First-principles data

CuBeSi₃As₅ (#1), temperature: 300
functional: Boltzmann equation in PET-MAD, on a structure that the potential relaxed and DFT didn't
MLIP-BTE fraction of phonon thermal conductivity arising from intermode tunneling at 300 K: 0.33 %
4ph share of the total scattering rate of heat-carrying phonons at 300 K (phonon BTE with an ML potential): 8.0 %
phonon mean free path at 50% cumulative lattice thermal conductivity at 300 K (BTE, machine-learning potential): 343.9 nm
lattice contribution to the a-axis thermal conductivity at 300 K (MLFF + BTE): 23.10 W/mK
κ_lat along the b axis at 300 K from the phonon Boltzmann equation with a machine-learned potential: 22.83 W/mK
lattice thermal conductivity κL in the c direction at 300 K from the phonon BTE with a machine learning interatomic potential: 24.09 W/mK